Simulation summary

[DFT-r2SCAN] Co5Mn6Ge (Pmmm): rigidity modulus = 102 GPa, elastic modulus (E) = 253 GPa